PBEsol, at 300 K with vibrations predicts that intermetallic FeCo7 in Fm-3m, #225 has a volume at 300 K with vibrations by PBEsol of 10.62 Å³ per atom.